Calculated properties

crystal; symmetry; functional; remark; highest phonon frequency ω_max [cm⁻¹]
Ti2Y2O5Te2; I4/mmm; r²SCAN+rVV10; may be too low, without LO-TO splitting; 797
Hg4TeSe3; Pmn21; r²SCAN+rVV10; "has imaginary modes; may be too low, without LO-TO splitting"; 178